Simulation summary

With r2SCAN+rVV10, we obtain for WSSe/W₀.₅Mo₀.₅S₂ bilayer an Eb of 18.0 meV/Å², a van der Waals gap of 3.47 angstrom and an interface dipole energy of -0.0753 eV.